[DFT (PBE)] PdNi (R-3m, rhombohedral): magnetic moment = 1.05 μB/formula unit
[DFT (r2SCAN)] MoP2 (Cmc21, orthorhombic): magnetic moment = 0.00 μB/formula unit